Calculated properties

Ni3La on amorphous ZrO2 by r²SCAN with HSE06 band edges (remark: a learned potential made the glass; doubtful) → Schottky barrier height for holes 4.316 eV